Simulation summary

At the r2SCAN+rVV10 level, BaSr2MgSe4 (space group Cmcm) shows a volume of the conventional unit cell (Z = 4) of 973.4 Å³.
According to DFT (r2SCAN), NbCrB8 (space group C2/m, #12) has a volume of the conventional unit cell of 165.7 Å³, a number of atoms in the cell of 20 and a volume per atom of 8.284 Å³.